DFT results

formula & space group & functional & result \\
\hline
Cl$_8$CsPb$_2$Ti & P$\bar{1}$, No. 2 & r²SCAN+U+rVV10 & energy above hull (E$_{hull}$) 40 meV atom⁻¹; theoretical density 4.19 g/cm^3; ΔH$_f$ (incl. SOC) -1.661 eV atom⁻¹ \\
O$_{12}$PbRb$_2$U$_3$ & R$\bar{3}$m, No. 166 & DFT-r2SCAN & energy above hull (E$_{hull}$) 47 meV atom⁻¹; energy of cohesion 5.76 eV atom⁻¹; theoretical density 6.21 g/cm^3; ΔH$_f$ (incl. SOC) -2.748 eV atom⁻¹ \\